DFT results

Ba₂AlMoO₆ in Fm3̄m was studied in DFT-r2SCAN, where its conventional cell volume (40 atoms) equals 498.0 Å³.